formula & symmetry & functional & result \\
\hline
Si1 Sn1 V6 & No. 200 & MS-PBEl & unit cell volume 112.0 Å³; number of formula units Z 1 \\
AlB2-type yttrium diboride & - & MACE-MPA-0 (machine-learned potential) & unit cell volume (3 atoms) 35.85 Å³; volume per atom 11.95 Å³ \\
Ba1 Pt1 Zn2 & No. 166 & r2SCAN & volume of the unit cell (hexagonal axes) 285.8 Å³; number of formula units Z 3 \\
Cd1 Cs2 Mg1 Sb2 & No. 115 & LDA & unit cell volume 201.2 Å³; number of formula units Z 1 \\
Se2 Te2 Ti1 Zr1 & No. 10 & HSE06+D3(BJ) & cell volume 145.9 Å³; number of formula units Z 1 \\
Be4 Co2 Lu1 & No. 136 & r2SCAN & volume of the conventional unit cell 153.6 Å³; number of formula units Z 2 \\
Be2 F8 K1 V1 & No. 148 & r2SCAN+U & conventional cell volume (hexagonal axes) 455.8 Å³; number of atoms in the cell 36 \\
In11 Nb5 & No. 99 & MACE-MPA-0 (machine-learned potential) & conventional cell volume (16 atoms) 332.7 Å³ \\
MnP-type chromium phosphide & No. 62 & PBE & unit cell volume (8 atoms) 97.02 Å³; volume per atom 12.13 Å³ \\
RuSe2 & P63/mmc & LDA & cell volume V 114.2 Å³; number of formula units Z 2 \\
Nb1 S4 Ti1 & No. 187 & rVV10 & unit cell volume (6 atoms) 119.3 Å³ \\
Nb2 S8 Ta1 W1 & No. 156 & SCAN+rVV10 & unit cell volume 230.9 Å³; number of formula units Z 1 \\
Mg5 Se3 & No. 63 & r2SCAN+rVV10 & unit cell volume (Z = 20) 3379 Å³ \\
Pb2 Se3 Sr1 & No. 164 & r2SCAN+rVV10 & unit-cell volume 177.5 Å³; number of formula units Z 1 \\
wurtzite zinc telluride & No. 186 & LDA & cell volume V 109.4 Å³; number of atoms in the cell 4 \\
Cd1 Cl6 Cs2 Sn1 & No. 225 & BEEF-vdW & unit cell volume (Z = 4) 1355 Å³ \\
Al2 Co4 O9 & No. 165 & r2SCAN & volume of the unit cell 254.4 Å³; number of formula units Z 2 \\
hexagonal close-packed thulium & - & revPBE & unit cell volume (2 atoms) 62.66 Å³ \\
Mg1 Se1 Te4 Zn4 & No. 44 & LDA & unit cell volume 551.0 Å³; number of formula units Z 2; volume per atom 27.55 Å³ \\
Ge3 N8 Zr3 & No. 44 & MACE-MPA-0 (machine-learned potential) & volume of the conventional unit cell 348.1 Å³; number of atoms in the cell 28; volume per atom 12.43 Å³ \\
Co2 Mn1 Pt8 & No. 12 & PET-OMat-S (machine-learned potential) & cell volume V 323.9 Å³; number of formula units Z 2; volume per atom 14.72 Å³ \\
In18 Mo1 N20 & No. 31 & r2SCAN & cell volume V 1229 Å³; number of atoms in the cell 78; volume per atom 15.76 Å³ \\
hexaindium heptasulfide (In6S7) & No. 11 & r2SCAN & unit cell volume (26 atoms) 609.2 Å³; volume per atom 23.43 Å³ \\
Hg1 P15 & No. 2 & r2SCAN+rVV10 & cell volume (Z = 2) 669.8 Å³ \\